Computed values

Q: What does r2SCAN+rVV10 give for monoclinic C16H21NO2 [P2_1]?
A: The unit-cell volume (Z = 2) is 668.8 Å³.

Q: What does r²SCAN give for monoclinic Ge2BiAsTe5 [Cm]?
A: The cell volume (Z = 2) is 573.7 Å³.

Q: What does r2SCAN+rVV10 give for trigonal InGa2N2Sb [P3m1]?
A: The volume of the conventional unit cell is 102.1 Å³ and the number of formula units Z is 1.

Q: What does PET-OMAD-S (machine-learned potential) give for lautite (CuAsS) [Pnma]?
A: The volume of the unit cell (Z = 4) is 226.9 Å³ and the volume per atom is 18.90 Å³.

Task: estimate the PBE result for CaCu3Ru4O12 [Im-3].
Answer: unit cell volume 416.2 Å³ and number of formula units Z 2

Task: estimate the revPBE+D3 result for monoclinic Pb7O4(BO3)Br3 [C2/c].
Answer: unit cell volume 3096 Å³ and number of formula units Z 8

Q: What does PET-MAD-S 1.6 (machine-learned potential) give for cubic SrIn3 [Pm-3m]?
A: The volume of the conventional unit cell (4 atoms) is 111.4 Å³.

Task: estimate the r²SCAN result for monoclinic Zr2Mo4C3As3 [C2/c].
Answer: volume of the unit cell 684.0 Å³ and number of atoms in the cell 48